1. MoNi4 in I4/m: r²SCAN square root of the c-axis mean-square displacement (MSD) of Mo at 298 K 0.055 Å, root-mean-square displacement of molybdenum perpendicular to the c axis at 298 K 0.057 Å, square root of the c-axis mean-square displacement (MSD) of Ni at 298 K 0.064 Å, root-mean-square displacement of nickel perpendicular to the c axis at 298 K 0.064 Å
2. Cu1 H3 O7 S1 Tb1 in Pnma: r²SCAN √⟨u_a²⟩ of H at 298 K 0.136 Å, rms displacement u_rms of H along [010] at T = 298 K 0.171 Å, square root of the c-axis mean-square displacement (MSD) of H at 298 K 0.171 Å, √⟨u_a²⟩ of S at 298 K 0.074 Å, rms displacement u_rms of S along [010] at T = 298 K 0.084 Å, square root of the c-axis mean-square displacement (MSD) of S at 298 K 0.090 Å
3. Ca1 F1 S1 in Cmce: r²SCAN √⟨u_a²⟩ of Ca at 298 K 0.093 Å, rms displacement u_rms of Ca along [010] at T = 298 K 0.090 Å, square root of the c-axis mean-square displacement (MSD) of Ca at 298 K 0.090 Å, √⟨u_a²⟩ of S at 298 K 0.101 Å, rms displacement u_rms of S along [010] at T = 298 K 0.093 Å, square root of the c-axis mean-square displacement (MSD) of S at 298 K 0.094 Å
4. N2 Pt1 Se2 in C2/m: r²SCAN+rVV10 √⟨u_a²⟩ of Se at 298 K 0.082 Å, rms displacement u_rms of Se along [010] at T = 298 K 0.082 Å, square root of the c-axis mean-square displacement (MSD) of Se at 298 K 0.094 Å